DFT results

CrMn2Rh (P4/mmm) by r2SCAN meta-GGA => main component V_zz of the EFG tensor at Cr 2.08 ×10²¹ V/m², η_Q(Cr) 0.00, modulus of the chromium nuclear quadrupole coupling e²Qq/h 7.56 MHz, maximum chromium nuclear quadrupole resonance (NQR) frequency 3.78 MHz, main component V_zz of the EFG tensor at Mn 3.76 ×10²¹ V/m², η_Q(Mn) 0.61
KMnPaSe4 (P2_1/m, monoclinic) by r²SCAN+rVV10 => main component V_zz of the EFG tensor at K -1.16 ×10²¹ V/m², η_Q(K) 0.14, modulus of the potassium nuclear quadrupole coupling e²Qq/h 1.70 MHz, maximum potassium nuclear quadrupole resonance (NQR) frequency 0.851 MHz, main component V_zz of the EFG tensor at Mn -3.01 ×10²¹ V/m², η_Q(Mn) 0.56
Ta3RhAl2C (Fd-3m, cubic) by r2SCAN meta-GGA => main component V_zz of the EFG tensor at Ta -22.4 ×10²¹ V/m², η_Q(Ta) 0.27, modulus of the tantalum nuclear quadrupole coupling e²Qq/h 1715 MHz, maximum tantalum nuclear quadrupole resonance (NQR) frequency 365 MHz, main component V_zz of the EFG tensor at Rh -3.68 ×10²¹ V/m², η_Q(Rh) 0.00
Bi2CdGeO6 (Pbcn, orthorhombic) by r2SCAN meta-GGA => main component V_zz of the EFG tensor at Bi -50.8 ×10²¹ V/m², η_Q(Bi) 0.55, modulus of the bismuth nuclear quadrupole coupling e²Qq/h 518 MHz, maximum bismuth nuclear quadrupole resonance (NQR) frequency 84.2 MHz, main component V_zz of the EFG tensor at Cd -8.66 ×10²¹ V/m², η_Q(Cd) 0.23